{"compound": "ordered HgS0.6Se0.4(100) slab", "space_group": "No. 5", "system": "18.9 Å film", "method": "TM", "valence band maximum below the vacuum level [eV]": 5.7}
{"compound": "Ca4Mn2O7(201) slab", "space_group": "No. 64", "system": "CaO termination above 2 O, Ca, Mn and O, from the bulk band edges", "method": "HSE06", "valence band maximum below the vacuum level [eV]": 4.3}